Computed values

HfZr3Se8 in R-3m by HSE06+D3 -> volume of the conventional unit cell (hexagonal axes) 957.0 Å³, number of atoms in the cell 36